crystal	space group	theory	result
α-divanadium pentoxide	-	rev-vdW-DF2	unit cell volume (14 atoms) 177.2 Å³
orthorhombic MgZn4S5	No. 44	DFT (PBEsol)	volume of the unit cell (20 atoms) 396.9 Å³